Simulation summary

Within DFT-r2SCAN, ZrGeTe (P4/nmm) is found to have a volume of the unit cell of 143.2 Å³ and a number of atoms in the cell of 6.
Ba2LaSbO6 (C2/m) was studied in WC, where its volume of the unit cell equals 323.5 Å³ and its number of formula units Z equals 2.
NaMgIn₂ (P4/nmm) was studied in DFT-r2SCAN, where its cell volume V equals 198.3 Å³, its number of atoms in the cell equals 8 and its volume per atom equals 24.79 Å³.
SrCaNCl (R3m) was studied in PET-MAD-S 1.6+D3(BJ) (machine-learned potential), where its cell volume (hexagonal axes, 12 atoms) equals 248.1 Å³.
RbKTeSe₂ (P2₁/c) was studied in DFT-r2SCAN, where its unit cell volume (Z = 4) equals 687.2 Å³.
Within DFT-PBEsol, In₅AlN₂Sb₄ (P3m1) is found to have a unit cell volume of 325.6 Å³, a number of atoms in the cell of 12 and a volume per atom of 27.13 Å³.
Ba₂Y₂Zn₃Ag₅ (P1) was studied in SG4 (remark: doubtful: it relaxed to a cell whose proportions differ from the given one's by over 8%), where its unit cell volume (Z = 1) equals 276.6 Å³.
Within DFT-r2SCAN, TiCrNiAl (F4̄3m) is found to have a unit cell volume of 223.9 Å³ and a number of atoms in the cell of 16.
In2GaAlS6 (R3) was studied in DFT-PBEsol, where its unit-cell volume (hexagonal axes, 30 atoms) equals 586.7 Å³ and its volume per atom equals 19.56 Å³.
Within PET-MAD-S 1.6 (machine-learned potential), PbZnSeTe (P2/m) is found to have a conventional cell volume of 210.8 Å³, a number of formula units Z of 2 and a volume per atom of 26.35 Å³.
Within DFT-PBE, SnSi2Ge3 (I-4m2) is found to have a unit cell volume (12 atoms) of 293.9 Å³ and a volume per atom of 24.50 Å³.
Within BEEF-vdW, HfTi3Ga2Si4 (Cm) is found to have a conventional cell volume of 313.4 Å³, a number of atoms in the cell of 20 and a volume per atom of 15.67 Å³.
Within r2SCAN+rVV10, Ta₃WSeTe₇ (R3m) is found to have a unit cell volume (hexagonal axes) of 948.3 Å³ and a number of formula units Z of 3.
Within HISS, Sc₃CoPt₂ (P4/mmm) is found to have a unit-cell volume of 103.8 Å³ and a number of atoms in the cell of 6.
Mg18O17(O2) (P-3m1) was studied in DFT-HSE06, where its unit cell volume (Z = 1) equals 344.5 Å³.
TaNiCu4 (F-43m) was studied in MACE-MPA-0 (machine-learned potential), where its unit cell volume equals 298.1 Å³ and its number of formula units Z equals 4.
Within DFT-r2SCAN, PbSiGe3O9 (P-6c2) is found to have a unit-cell volume of 370.4 Å³, a number of atoms in the cell of 28 and a volume per atom of 13.23 Å³.
Within optB86b-vdW, Zn2Mg2SeTe3 (R3m) is found to have a unit cell volume (hexagonal axes) of 706.2 Å³, a number of atoms in the cell of 24 and a volume per atom of 29.43 Å³.
Co3NiTe4 (P2/m) was studied in MACE-MPA-0 (machine-learned potential), where its volume of the unit cell (Z = 1) equals 144.0 Å³.
Within r2SCAN+rVV10, Tl₂CrU₂S₆ (C2/m) is found to have a volume of the conventional unit cell of 579.3 Å³ and a number of atoms in the cell of 22.
YAgOTe (P4/nmm) was studied in DFT-r2SCAN, where its unit cell volume equals 163.4 Å³ and its number of atoms in the cell equals 8.
Within r2SCAN+rVV10, KNbOI₄ (C2) is found to have a conventional cell volume (Z = 2) of 459.8 Å³.
Cd2Sn2AsBiSb2 (C2) was studied in DFT (LDA), where its unit cell volume (16 atoms) equals 515.3 Å³.
Within r2SCAN+rVV10, (NO)₂(B₂F₇)(BF₄) (C2) is found to have a unit cell volume of 450.0 Å³ and a number of atoms in the cell of 36.